Crystal, Space group, System, Method, Remark, Result, measured
CaF2, No. 189, -, DFT (PBE), -, density 3.41 g/cm3; decomposition energy ΔE_d (compound minus competing phases) 68 meV atom⁻¹; cohesive energy per atom 5.26 eV per atom, "CaF2 (Fm-3m): cohesive energy 5.386 eV per atom; CaF2 (fluorite, Fm-3m): density 3.2 g/cm³ (colorless)"
Fe3Si, Pm-3m, -, "phonons alone in PBEsol, with the spins held in order, at 300 K", -, intrinsic (phonon-limited) resistivity ρ at 300 K 43.90 μΩ-cm; electron MFP for e-ph scattering ℓ_e-ph(300 K) 3.6 nm, "Fe3Si (BiF3 type (D03), Fm-3m): resistivity 130 μΩ cm"
Li2CdPb, F-43m, -, r2SCAN meta-GGA, -, net magnetization 0.00 μB/atom, -
WC-type TeZr, -, -, DFT (PBEsol), doubtful, DOS within ~0.2 eV of E_F 0.146 states/eV per atom, -
anti-CdI2-type Ti2O, P-3m1, -, DFT (PBE), -, density 5.02 g/cm3; decomposition energy ΔE_d (compound minus competing phases) -17 meV atom⁻¹; cohesive energy per atom 6.36 eV per atom; DOS at the Fermi level 0.34 per eV per atom, "density 5 g/cm³ (hexagonal, X-ray density)"
Li4Ni3O11W2, No. 1, -, r2SCAN+U, -, density 6.31 g/cm3; decomposition energy ΔE_d (compound minus competing phases) 62 meV atom⁻¹, -
Bi2MgO6Zr, No. 146, -, r2SCAN meta-GGA, -, formation energy from the elements -2.31 eV per atom, -
N4Sn3, No. 220, at 20 GPa, r2SCANh, -, calculated bandgap 2.39 eV, "N4Sn3 (γ, spinel, Fd-3m) at ambient pressure: band gap 1.6 eV (direct, approximate)"
Ge5Pb, No. 12, +1.5% axial strain in the [100] direction, WC, doubtful, strain energy per atom 1.489 meV atom⁻¹, -
OsSbZr, No. 216, -, r2SCAN meta-GGA, -, volume per atom 21.3 Å³/atom, -
hcp Cd, P63/mmc, at 2 GPa, DFT (PBEsol), -, cell length a 2.985 angstrom; c-axis lattice parameter 5.226 angstrom; density 9.257 g/cm3; average nearest-neighbor distance 2.985 angstrom; shortest center-to-vertex distance in the Cd coordination polyhedron 2.985 angstrom; distance from Cd to its farthest first-shell neighbor 3.130 angstrom, "Cd (hcp, P63/mmc) at ambient pressure: a = 2.979, c = 5.616 Å (polycrystal, 298 K, powder x-ray diffraction); Cd (hexagonal, P63/mmc) at ambient pressure: density 8.65 g/cm³ (298 K)"
CrO4Y, No. 141, -, r2SCAN+U+rVV10, -, density 4.34 g/cm3; decomposition energy ΔE_d (compound minus competing phases) -7 meV atom⁻¹, -
AgPt, No. 166, same cell size and shape as PtCu, r2SCAN+rVV10, -, DOS within ~0.2 eV of E_F 0.335 states/eV per atom; Fermi velocity averaged over the Fermi surface 9.240 10⁵ m/s, -
IrPt2V, No. 123, -, r2SCAN meta-GGA, -, net magnetization 0.23 μB/atom, -
Ca4MnO5, No. 87, "double counting: following, kelvin: 600", "PBEsol+DMFT at 600 K, paramagnetic", -, "paramagnetic DFT+DMFT gap 4.4 eV; largest long-time local moment (z component, paramagnetic DMFT) 4.9 Bohr magnetons; largest DMFT instantaneous local moment m_inst along the spin quantisation axis 4.88 Bohr magnetons", -
Al2AsP, No. 160, -, DFT-LDA, -, calculated bandgap 1.26 eV, -